tetragonal silicon dioxide (space group I4/mmm)
functional: PBEsol
cell volume V (Z = 8): 421.1 Å³
volume per atom: 17.54 Å³

monoclinic Cd12FeHg11O24 (space group C2/m)
functional: r2SCAN
volume of the unit cell (96 atoms): 1504 Å³

orthorhombic AsCdSbSn (space group I212121)
functional: LDA
conventional cell volume: 477.8 Å³
number of atoms in the cell: 16

cubic La3Li (space group Pm-3m)
functional: PBE
unit cell volume (4 atoms): 134.0 Å³

monoclinic Hg3K5NaPbSn2 (space group C2/m)
functional: r²SCAN+rVV10
unit cell volume: 1619 Å³
number of atoms in the cell: 48
volume per atom: 33.73 Å³

orthorhombic Ir2MnTc (space group Pmma)
functional: PBEsol
unit-cell volume: 106.4 Å³
number of atoms in the cell: 8
volume per atom: 13.30 Å³

yttrium gallium garnet (YGG)
functional: revPBE+D3
conventional cell volume (160 atoms): 1880 Å³
volume per atom: 11.75 Å³

MgIr3(SO4)6 (space group R3)
functional: r2SCAN
unit cell volume (hexagonal axes): 1281 Å³
number of formula units Z: 3
volume per atom: 12.56 Å³

trigonal HgMnO6W (space group P312)
functional: r²SCAN+U
unit-cell volume (Z = 1): 109.4 Å³

rhombohedral lanthanum(III) oxide (space group R-3)
functional: PBEsol
unit cell volume (hexagonal axes, 30 atoms): 553.2 Å³

cubic Br3CaLi (space group Pm-3m)
functional: r2SCAN
cell volume (5 atoms): 179.4 Å³
volume per atom: 35.89 Å³

monoclinic C4H7BrINS2 (space group Cc)
functional: PBEsol
cell volume: 925.4 Å³
number of atoms in the cell: 64
volume per atom: 14.46 Å³